Within PBEsol, tetragonal intermetallic Pt5Al (space group P4/mmm, #123) is found to have a unit cell volume of 88.31 Å³, a number of formula units Z of 1 and a volume per atom of 14.72 Å³.

monoclinic AuAsTe4 (space group C2/m, #12) was studied in r2SCAN, where its unit cell volume equals 323.9 Å³, its number of formula units Z equals 2 and its volume per atom equals 26.99 Å³.

Within r2SCAN, monoclinic V4Ta2Si3C3 (space group C2/c, #15) is found to have a unit cell volume of 572.6 Å³ and a number of formula units Z of 4.

orthorhombic cesium cobalt scandium selenide CsCoScSe3 (space group Cmcm, #63) was studied in r²SCAN+rVV10, where its volume of the unit cell equals 647.5 Å³, its number of atoms in the cell equals 24 and its volume per atom equals 26.98 Å³.

cubic intermetallic MgInBi (space group F-43m, #216) was studied in PBEsol, where its unit-cell volume (Z = 4) equals 343.8 Å³.

Within PBEsol, cubic intermetallic Sc4AlRu3 (space group Im-3m, #229) is found to have a cell volume of 264.3 Å³, a number of formula units Z of 2 and a volume per atom of 16.52 Å³.

Magnéli phase Ti5O9 was studied in r²SCAN+U, where its cell volume V (Z = 2) equals 299.6 Å³.

Within PBEsol, NbVSi (space group P3m1) is found to have a unit cell volume (3 atoms) of 46.57 Å³.